DFT results

r²SCAN predicts that Sr2LaIrO6 in R-3, no. 148 has a μ_0M_s of 0.16 T and a spin polarization at the Fermi level of -100 %.
r²SCAN predicts that PbNpZrO6 in P-31c has a μ_0M_s of 0.082 T.
r²SCAN gives Pt2NiAl in Fm-3m a μ_0M_s of 0.092 T and a spin polarization at the Fermi level of -44 %.
r²SCAN predicts that Sc3Ge in P42/n has a μ_0M_s of 0.20 T and a spin polarization at the Fermi level of -1 %.
r²SCAN gives KAgInF6 in C2 a μ_0M_s of 0.073 T.
r²SCAN predicts that CaInF6 in Fm-3m, no. 225 has a μ_0M_s of 0.073 T and a spin polarization at the Fermi level of -100 %.
r²SCAN predicts that Co3Ga3Ge in R-3m, no. 166 has a μ_0M_s of 0.21 T and a spin polarization at the Fermi level of 22 %.
r2SCAN+U predicts that Ba2CuMnAl2F14 in C2/c, no. 15 has a μ_0M_s of 0.18 T.
r²SCAN gives Fe6Rh3N in R-3m, no. 166 a μ_0M_s of 1.92 T and a spin polarization at the Fermi level of -43 %.
r²SCAN gives Nb3Fe in P21/m, no. 11 a μ_0M_s of 0.060 T and a spin polarization at the Fermi level of 0.0 %.
r²SCAN predicts that Ni3Ir8 in C2/m, no. 12 has a μ_0M_s of 0.22 T and a spin polarization at the Fermi level of -16 %.
r²SCAN predicts that Y6AmO12 in R-3, no. 148 has a μ_0M_s of 0.13 T.
r²SCAN predicts that CrTi4S8 in R-3m, no. 166 has a μ_0M_s of 0.14 T and a spin polarization at the Fermi level of 22 %.
r2SCAN+U predicts that Rb2CdPu3O12 in P-1, no. 2 has a μ_0M_s of 0.071 T.
r²SCAN gives Y8Ag2Zn in C2/m, no. 12 a μ_0M_s of 0.026 T and a spin polarization at the Fermi level of 8 %.
r2SCAN+rVV10 gives C23H24Cl2CoN5O2P in P1, no. 1 a μ_0M_s of 0.059 T.
r²SCAN predicts that Sc6PtAl3 in P21/m has a μ_0M_s of 0.083 T and a spin polarization at the Fermi level of 8 %.
r²SCAN predicts that NaLi2PdCl6 in P1, no. 1 has a μ_0M_s of 0.055 T.
r2SCAN+rVV10 predicts that Cs2NaPa3S8 in R3m, no. 160 has a μ_0M_s of 0.048 T and a spin polarization at the Fermi level of 100 %.
r²SCAN gives La5MnPb3 in Pbcm, no. 57 a μ_0M_s of 0.082 T and a spin polarization at the Fermi level of -80 %.
r2SCAN+U predicts that MgNbMoO6 in P42nm, no. 102 has a μ_0M_s of 0.12 T.
r2SCAN+U predicts that RbTl2VF6 in P21/c, no. 14 has a μ_0M_s of 0.12 T.
r²SCAN predicts that LaFe6Ga6 in Immm, no. 71 has a μ_0M_s of 0.84 T and a spin polarization at the Fermi level of 4 %.
r2SCAN+U gives La2CuFeO6 in R-3, no. 148 a μ_0M_s of 0.30 T.
r2SCAN+U+rVV10 gives CsCu2NiCl8 in P-3 a μ_0M_s of 0.041 T and a spin polarization at the Fermi level of -100 %.
r²SCAN gives FeNi in Pmma, no. 51 a μ_0M_s of 1.87 T and a spin polarization at the Fermi level of -47 %. Experimentally, FeNi (fcc, Fm-3m) has a saturation magnetisation of 1.6 T.
r2SCAN+U gives CaCr2O(PO4)2 in Pnma, no. 62 a μ_0M_s of 0.43 T.
r²SCAN predicts that Ti2Te2S in P21/m, no. 11 has a μ_0M_s of 0.023 T and a spin polarization at the Fermi level of -21 %.
r²SCAN predicts that Hf2RuGa3 in P63/mmc, no. 194 has a μ_0M_s of 0.072 T and a spin polarization at the Fermi level of 39 %.
r2SCAN+U gives Al2VF9 in P-3m1, no. 164 a μ_0M_s of 0.15 T.
r2SCAN+U gives ZnMnO3 in Pnma, no. 62 a μ_0M_s of 0.63 T.
r2SCAN+rVV10 gives CsZnCrTe3 in P21/m, no. 11 a μ_0M_s of 0.18 T.